| formula | space group | case | theory | remark | result |
|---|---|---|---|---|---|
| La6Bi2Te3Se | C2/m | - | r²SCAN+rVV10 | metallic, and in good metals electrons carry most of the heat | B/G 1.92; longitudinal speed of sound 3.77 km/s; shear wave velocity 2.09 km/s; mean acoustic wave velocity 2.33 km/s; Θ_D 215 K; minimum lattice thermal conductivity κ_min 0.42 W/mK |
| MnFeAl | P4/nmm | - | r2SCAN | - | ρλ product along the least favorable axis 25.9 ×10⁻¹⁶ Ω m² |
| a-Ge17Sb5Se16.4Te61.6 | - | - | r²SCAN+D3 | a learned potential made the glass | energy of formation 0.013 eV atom⁻¹ |
| BaV13O18 | P1 | - | r²SCAN+U | - | average Ba Bader charge 1.66 e; average V Bader charge 1.76 e; average O Bader charge -1.36 e |
| KAgGaF6 | C2 | - | r2SCAN | - | hole band mass in a direction inclined at 5° to [100] 4.2 m_0; hole eff. mass (b direction) 25 m_0 |
| AlB2-type MnB2 | - | double counting: fixed, bands: pbesol, kelvin: 600 | PBEsol+DMFT at 600 K with a fixed double counting | - | proportion of states on the magnetic ions at the poorer edge of the DMFT band gap, defined as 0 if the gap is absent or set by a broad band 0.00 % |
| Y3Sb2S | Immm | - | r²SCAN+rVV10 | - | d_NN(Y–S) 2.87 Å; d_NN(Y–Sb) 3.01 Å |
| LaMgPd2Zn2 | P-3m1 | - | r2SCAN | - | energy width ΔE of the hyperbolic window 0.00 eV; avg. Im ε_inter for λ from 800 to 2500 nm 40 |